Computed values

PBEsol run on F1 H4 K5 (space group R-3m) finished: conventional cell volume (hexagonal axes) = 634.2 Å³, number of atoms in the cell = 30
PBEsol run on O6 Pb1 Sr1 Zr2 (space group Cmmm) finished: volume of the conventional unit cell (Z = 2) = 277.6 Å³, volume per atom = 13.88 Å³
r2SCAN+U run on cobalt sesquioxide (Co₂O₃) (space group Pm) finished: volume of the unit cell = 96.60 Å³, number of atoms in the cell = 10, volume per atom = 9.660 Å³
r2SCAN+rVV10 run on anatase titania finished: volume of the conventional unit cell = 135.8 Å³, number of atoms in the cell = 12